Simulation summary

According to MACE-MPA-0 (machine-learned potential), CuHg$_{2}$GaTeS$_{3}$ (space group P1, no. 1) has a min. optical phonon freq. at Γ (imag. as negative) of 27.33 cm-1. At the HISS level, Cs$_{2}$GeCl$_{5}$Br (space group I4mm, no. 107) ([110] axis strained uniaxially by +1.6%) shows a min. optical phonon freq. at Γ (imag. as negative) of 40.12 cm-1. According to DFT-r2SCAN, NaIF$_{2}$ (space group P6$_{3}$/mmc, no. 194) has a min. optical phonon freq. at Γ (imag. as negative) of -67.02 cm-1. At the PBEsol+D3(BJ) level, LaFBr$_{2}$ (space group P6$_{3}$/mmc, no. 194) ([11-20] axis strained uniaxially by -0.75%) (remark: doubtful: it relaxed to a cell whose proportions differ from the given one's by over 8%) shows a min. optical phonon freq. at Γ (imag. as negative) of 31.23 cm-1. At the DFT-PBEsol level, Ruddlesden-Popper Ba$_{2}$ZrO$_{4}$ (space group I4/mmm, no. 139) shows a min. optical phonon freq. at Γ (imag. as negative) of 78.02 cm-1, a mean electronic dielectric constant ε$_{∞}$ of 4.563, a static refractive index n(0) averaged over directions of 2.136 and a n$_{e}$ − n$_{o}$ of 0.037. According to DFT-PBEsol, CsAgAu2Se2 (space group C2/m) has a min. optical phonon freq. at Γ (imag. as negative) of 38.14 cm-1, a mean electronic dielectric constant ε$_{∞}$ of 6.196 and a static refractive index n(0) averaged over directions of 2.489. According to PET-MAD-S 1.6 (machine-learned potential), Fr2AsOCl4F (space group I4mm) (-2.4% uniaxial strain along [001], other dimensions held) has a min. optical phonon freq. at Γ (imag. as negative) of -66.05 cm-1. According to MACE-MPA-0 (machine-learned potential), rubidium tetrafluoromanganate(II) (space group I4/mmm, no. 139) (remark: not the ground state) has a min. optical phonon freq. at Γ (imag. as negative) of 62.30 cm-1.